Calculated properties

According to r²SCAN shifted to the HSE06 gap, LiBiZnO4 (Imma) has a long-wavelength limit of the optical refractive index n∞ of 2.01, a high-frequency relative permittivity of 4.05, a refractive index n (λ = 589 nm) of 2.09, a static electronic birefringence of 0.152, a birefringence value (Δn) at λ = 589 nm of 0.161 and an energy at which direct absorption first reaches 1 per micrometre of 3.17 eV.

At the GGA-PBEsol level, a sheet of Sn2GeSe6 (biaxial in-plane strain ε = +0.5%) shows a CBM depth below vacuum of 5.48 eV.

At the r²SCAN+rVV10 level, amorphous Si74Ba15B11 oxide (remark: a learned potential made the glass; this method failed its lab check; its conductivities tend to be low) shows a harmonic (Allen-Feldman) thermal conductivity at 100 K of 0.381 W/mK, a harmonic (Allen-Feldman) thermal conductivity at 150 K of 0.516 W/mK, a harmonic (Allen-Feldman) thermal conductivity at 200 K of 0.611 W/mK, a harmonic (Allen-Feldman) thermal conductivity at 250 K of 0.681 W/mK, a harmonic (Allen-Feldman) thermal conductivity at 400 K of 0.807 W/mK and a harmonic (Allen-Feldman) thermal conductivity at 500 K of 0.854 W/mK.

At the r2SCAN meta-GGA level, CaCuZn4 (Pmma) shows an electric field gradient (EFG) Vzz at calcium nuclei of 1.33 ×10²¹ V/m², a ηQ(Ca) of 0.59, an absolute value of the nuclear quadrupole coupling constant of calcium of 1.31 MHz, a highest Ca NQR frequency of 0.271 MHz, an electric field gradient (EFG) Vzz at copper nuclei of -1.83 ×10²¹ V/m² and a ηQ(Cu) of 1.

At the r2SCAN meta-GGA level, TiIn(001) (Pmma) (t_film = 10.2 Å) shows a surface energy γ of 1.20 J m-2.

At the r²SCAN+rVV10 level, C15H10ClNO (P-1) shows an electron density-of-states effective mass of 6.5 mₑ, a Nc at room temperature of 4.2e+20 cm⁻³, an energy offset of the second conduction band from the first of 0.02 eV, an effective mass of a hole (m*h) of 4.5 mₑ, a mh* (DOS) of 7.4 mₑ and a NV (300 K) of 5.1e+20 cm⁻³.

According to HSE06 hybrid DFT, a neutral Ga vacancy (site 2 of 3) in Ba2ZnGa4Ge3 (P-4m2) (30-atom cell) has an average DOS within approximately ±0.4 eV of the Fermi level of 0.245 states/eV per atom.

According to r2SCAN meta-GGA, Ge(SO4)2 (R3) has a Ge 4s PDOS per atom integrated over occupied states of 0.6, an occupied Ge 4s band centre relative to the VBM of -10.47 eV, a Ge 4p PDOS per atom integrated over occupied states of 1.1, an occupied Ge 4p band centre relative to the VBM of -7.67 eV, a S 3p PDOS per atom integrated over occupied states of 1.3 and an occupied S 3p band centre relative to the VBM of -6.26 eV.